With rVV10, we obtain for monoclinic CH$_7$N$_7$O$_4$ [Pc] a unit cell volume (38 atoms) of 343.9 Å³ and a volume per atom of 9.049 Å³.

With DFT-r2SCAN, we obtain for tetragonal Cu$_2$InAlSe$_4$ [I$\bar{4}$] a unit-cell volume of 368.8 Å³ and a number of atoms in the cell of 16.